First-principles data

Within DFT (r2SCAN), GaNbSi (space group Cmcm) is found to have a volume of 15.4 Å^3/atom.

Al$_3$NiCoRu (space group P4mm) (-2% biaxial strain in the (110) plane) was studied in DFT (PBEsol), where its volume equals 11.8 Å^3/atom.